Al4Nb (I4/m, No. 87) by HSE06 -> volume of the conventional unit cell (Z = 2) 161.3 Å³, volume per atom 16.13 Å³
CuSr2O2F2 (Fmmm, No. 69) by SevenNet-l3i5 (machine-learned potential) -> cell volume V 415.6 Å³, number of formula units Z 4, volume per atom 14.84 Å³
rock-salt rubidium fluoride by LDA -> cell volume 163.3 Å³, number of formula units Z 4, volume per atom 20.41 Å³
La5Te4I (R-3m) by r2SCAN -> unit cell volume (hexagonal axes, Z = 3) 1027 Å³
TaSn3S6Se2 (Pm) by r²SCAN+D3(BJ) -> volume of the conventional unit cell (Z = 1) 281.8 Å³
CuThNTe (P4/nmm) by r²SCAN+D4 -> unit cell volume (8 atoms) 160.3 Å³
CdLi2Cl4 (R-3m, No. 166) by r²SCAN+rVV10 -> unit cell volume (hexagonal axes, 21 atoms) 481.9 Å³
AlRhMo6 (Pm-3, No. 200) by vdW-DF-cx -> unit cell volume (Z = 1) 121.0 Å³
Te2O3F2 (P-1) by rVV10 -> volume of the unit cell 203.7 Å³, number of formula units Z 2
TiMoN2 (P-6m2) by MACE-MPA-0 (machine-learned potential) -> volume of the conventional unit cell (Z = 1) 44.93 Å³
Fe3Cr3Ge2 (Amm2, No. 38) by PET-OMat-S (machine-learned potential) -> cell volume V (Z = 2) 196.5 Å³
Re3Ge (I4/mmm, No. 139) by r2SCAN -> volume of the conventional unit cell (Z = 2) 116.8 Å³
Co3MgCa4S8 (Fmm2, No. 42) by PET-OMat-S (machine-learned potential) -> unit cell volume 1233 Å³, number of formula units Z 4
Ru2ThP2 (I4/mmm, No. 139) by r²SCAN+rVV10 -> unit cell volume (10 atoms) 167.1 Å³
silver tantalate (AgTaO3) (R-3, No. 148) by r²SCAN+D3(BJ) -> unit cell volume (hexagonal axes) 402.3 Å³, number of formula units Z 6, volume per atom 13.41 Å³
Sr2Sb2O2S3 (C2/m, No. 12) by r²SCAN+rVV10 -> unit-cell volume 388.2 Å³, number of formula units Z 2, volume per atom 21.57 Å³
ZrS2 (R-3m) by r²SCAN+D3(BJ) -> unit cell volume (hexagonal axes, 9 atoms) 209.1 Å³
AlB5N6 (Amm2) by PBE+D3(BJ) -> unit cell volume (Z = 2) 229.4 Å³, volume per atom 9.557 Å³
Mn3Tl2Te6 (C2/m, No. 12) by r2SCAN -> unit-cell volume (Z = 2) 667.9 Å³
wurtzite Si0.5Ge0.5 (P63mc, No. 186) by PBE -> volume of the conventional unit cell 88.28 Å³, number of atoms in the cell 4, volume per atom 22.07 Å³
Ba2MoWO8 (I-4) by SCAN -> unit cell volume 399.6 Å³, number of atoms in the cell 24, volume per atom 16.65 Å³
Ti3MoGa2 (P2/m) by r²SCAN+SOC -> unit cell volume 93.54 Å³, number of atoms in the cell 6
Bi2Ca2Sr (Cmc21, No. 36) by r²SCANh -> conventional cell volume (20 atoms) 720.4 Å³
PdNi3 (Fmmm, No. 69) by EAM (force field) -> cell volume 192.3 Å³, number of atoms in the cell 16, volume per atom 12.02 Å³